DFT results

Calculations on CaSn3Se4 (Pm-3m) with DFT (PBE) yield a conventional cell volume (8 atoms) of 219.9 Å³.
Calculations on In2Al2NSb3 (Pmm2) with PET-OMat-S (machine-learned potential) yield a conventional cell volume (Z = 1) of 212.9 Å³.
Calculations on PbMnO3 (P4mm) with r2SCANh yield a conventional cell volume of 59.95 Å³ and a number of atoms in the cell of 5.
With BLYP, we obtain for CeN (Fm-3m) a conventional cell volume (8 atoms) of 136.3 Å³ and a volume per atom of 17.04 Å³.
Calculations on Pd2ZnIn (Fm-3m) with DFT (PBEsol) yield a conventional cell volume of 248.1 Å³, a number of atoms in the cell of 16 and a volume per atom of 15.51 Å³.
Calculations on La3AgN (Cmcm) with r2SCAN+rVV10 yield a conventional cell volume (20 atoms) of 516.0 Å³.
With DFT (PBEsol), we obtain for FeSi-type CoSi a conventional cell volume of 84.39 Å³, a number of atoms in the cell of 8 and a volume per atom of 10.55 Å³.
Calculations on GeTiO4 (Cc) with DFT (PBEsol) yield a conventional cell volume (Z = 4) of 506.6 Å³.
Calculations on V4FeO4 (I4/m) with DFT (PBEsol) (remark: doubtful) yield a conventional cell volume (Z = 2) of 176.1 Å³.
Calculations on Ca2SiSe4 (Pnma) with r2SCAN meta-GGA yield a conventional cell volume of 794.6 Å³, a number of atoms in the cell of 28 and a volume per atom of 28.38 Å³.
Calculations on Ba2O2Te (C2/m) with rev-vdW-DF2 yield a conventional cell volume of 257.1 Å³ and a number of atoms in the cell of 10.
With r2SCAN meta-GGA, we obtain for Hf3Ru2Ir (P4/mmm) a conventional cell volume (Z = 1) of 102.2 Å³ and a volume per atom of 17.03 Å³.
With rMS-RPBEl, we obtain for Zr2NbB6 (R-3m) a conventional cell volume (hexagonal axes, Z = 3) of 268.2 Å³.
With DFT-LDA, we obtain for In3Al3PSb5 (P3m1) a conventional cell volume of 350.9 Å³ and a number of formula units Z of 1.
Calculations on Ag15P4S16Cl3 (I-43d) with r2SCAN+D3(BJ) yield a conventional cell volume (Z = 4) of 3249 Å³.
Calculations on Ba2Zr2N3F3 (P-4m2) with DFT (PBE) yield a conventional cell volume (10 atoms) of 161.7 Å³.